MgTiAuLi (space group F-43m) by TM => conventional cell volume (16 atoms) 255.6 Å³, volume per atom 15.97 Å³
ScTaO4 (space group C2/m) by MACE-MPA-0 (machine-learned potential) => unit cell volume 337.0 Å³, number of atoms in the cell 24
triclinic C4Br4S3 (space group P-1) by r²SCAN+D3(BJ) => unit cell volume 503.1 Å³, number of atoms in the cell 22
rhombohedral LaZnPO (space group R-3m) by r²SCAN+D3(BJ) => unit cell volume (hexagonal axes, 24 atoms) 437.3 Å³
tetragonal VCoPt14 (space group P4/mmm) by r2SCAN => conventional cell volume (16 atoms) 239.2 Å³, volume per atom 14.95 Å³
Sc4AsTe3 (space group P63/mmc) by r²SCAN+rVV10 => cell volume V 382.9 Å³, number of formula units Z 2, volume per atom 23.93 Å³
tetragonal Ca2MgCu4 (space group I4/mcm) by PET-OMAD-S (machine-learned potential) => cell volume V (Z = 4) 559.7 Å³
cubic Ge3As4 (space group Fd-3m) by r2SCAN => volume of the conventional unit cell 1246 Å³, number of atoms in the cell 56, volume per atom 22.24 Å³
W2HfTiO8 (space group Pmmm) by r2SCAN => cell volume V 136.7 Å³, number of formula units Z 1
BeZnSe2 (space group P-4m2) by PBEsol+D3 => cell volume V 76.30 Å³, number of atoms in the cell 4
orthorhombic CSi11 (space group Pmm2) by PBEsol => volume of the unit cell 217.5 Å³, number of formula units Z 1
cubic ZrAuIn (space group F-43m) by r2SCAN => volume of the conventional unit cell 270.5 Å³, number of atoms in the cell 12
orthorhombic Ba3SrBi2S (space group Immm) by SOGGA => volume of the conventional unit cell (14 atoms) 569.4 Å³, volume per atom 40.67 Å³
rhombohedral ZrTiCSe (space group R3m) by r2SCAN => cell volume (hexagonal axes) 178.9 Å³, number of formula units Z 3, volume per atom 14.91 Å³
orthorhombic TiTaAl4 (space group Amm2) by PBEsol => cell volume V 187.9 Å³, number of formula units Z 2, volume per atom 15.66 Å³
CsK2InBr4 (space group I4/mmm) by PBEsol => unit-cell volume 611.7 Å³, number of atoms in the cell 16, volume per atom 38.23 Å³
monoclinic ordered BaTe0.75S0.25 (space group P2/c) by r²SCAN+rVV10 => unit-cell volume 647.2 Å³, number of atoms in the cell 16
orthorhombic BaSn (space group Cmcm) by MACE-MPA-0 (machine-learned potential) => unit cell volume 317.2 Å³, number of formula units Z 4
tetragonal Y2CoNi4Si3 (space group P-4m2) by r2SCAN => cell volume V 147.0 Å³, number of formula units Z 1, volume per atom 14.70 Å³
trigonal Sr2GeCrO6 (space group P-3m1) by PBEsol => volume of the unit cell 123.7 Å³, number of formula units Z 1, volume per atom 12.37 Å³
monoclinic SnTaNbO6 (space group Cm) by PBEsol => cell volume 259.4 Å³, number of formula units Z 2
orthorhombic Cd3SbO4(BO3) (space group Pna21) by r2SCAN => volume of the conventional unit cell (Z = 4) 660.5 Å³, volume per atom 13.76 Å³
trigonal RbLiNpBr6 (space group P-31c) by r²SCAN+U => cell volume V 678.1 Å³, number of atoms in the cell 18
rhombohedral Hg3Zn2S5 (space group R3m) by r2SCAN => conventional cell volume (hexagonal axes) 698.9 Å³, number of formula units Z 3
orthorhombic Ti3Mo5 (space group Cmmm) by r2SCAN => unit cell volume (Z = 2) 250.8 Å³
orthorhombic ordered Mg0.5Zn0.5Se (space group Pmma) by PBEsol => conventional cell volume (8 atoms) 177.8 Å³, volume per atom 22.23 Å³
trigonal RbHgTlCl6 (space group P312) by PET-OMAD-S (machine-learned potential) => unit cell volume (9 atoms) 288.9 Å³
cubic Li2CaSn (space group Fm-3m) by r2SCAN => unit cell volume (Z = 4) 331.2 Å³, volume per atom 20.70 Å³
Y2ScZrO5N (space group P21) by r2SCAN => unit cell volume (Z = 2) 254.2 Å³, volume per atom 12.71 Å³
tetragonal Nb5RuPt4 (space group P4/mmm) by r2SCAN => cell volume V 160.9 Å³, number of formula units Z 1
rhombohedral Sn3GePb10 (space group R3m) by r2SCAN => conventional cell volume (hexagonal axes) 1643 Å³, number of formula units Z 3
tetragonal RbRh2P2 (space group P4/nmm) by r²SCAN+rVV10 => unit-cell volume (Z = 2) 208.4 Å³